crystal & space group & system & theory & remark & result \\
\hline
Cd₄MgSe₅ & I4̄ & V_Mg & r2SCAN+rVV10 with HSE06 band edges & further charges may be stable & emission FWHM at 300 K for electron capture in charge state -1 0.37 eV \\
tetragonal BaTiO3 & P4mm & Cu on Ti's site & DFT-HSE06 & further charges may be stable; By its imaginary polar vibration the perfect crystal would distort at 0 K, and these numbers are for the undistorted form & FWHM at 300 K of the luminescence from hole capture by a centre of charge -3 0.66 eV \\